DFT results

crystal	space group	case	method	remark	result
ZrMo2O5	C2/m	-	r2SCAN meta-GGA	-	crystal density 5.87 g/cc; E_hull (compound itself excluded from the hull) 159 meV per atom; cohesive energy of the solid 6.33 eV atom⁻¹; N(EF) 0.23 per eV per atom
Ba2Zn2As2O	C2/m	-	r2SCAN meta-GGA	-	average frequency weighted by the Ba partial VDOS 86 1/cm; average frequency weighted by the Zn partial VDOS 144 1/cm; average frequency weighted by the As partial VDOS 145 1/cm; average frequency weighted by the O partial VDOS 276 1/cm
Rb2TbYO4	P-3m1	V_Rb, at the chemical potential limit most favorable to the defect	r2SCAN with HSE06 band edges	further charges may be stable	formation energy in the 0 charge state with the Fermi level at the valence band maximum 1.59 eV; formation energy in the -1 charge state with the Fermi level at the valence band maximum 2.40 eV
GeSb4S7	P-3m1	-	r2SCAN+rVV10	-	Δa/a (%) per 1% ΔV/V 0.15; percent change in lattice parameter c per 1% change in volume 0.70
Pb2CdUO6	P2_1/c	-	r2SCAN meta-GGA	without LO-TO splitting	highest phonon wavenumber at q = 0 (without LO–TO splitting) 695 1/cm
Ag5AsSe4	P1	-	r2SCAN+rVV10	-	distance between the nearest arsenic and selenium atoms 2.41 Å; distance between the nearest silver and selenium atoms 2.54 Å
tetragonal palladium oxide	P4_2/mmc	-	r2SCAN meta-GGA	-	bulk modulus B0 180 GPa
BiSc2RuO8	Cmmm	-	r2SCAN meta-GGA	-	elastic modulus c11 379 GPa; elastic modulus c12 24.1 GPa; elastic modulus c13 124 GPa; elastic modulus c22 329 GPa; elastic modulus c23 122 GPa; elastic modulus c33 380 GPa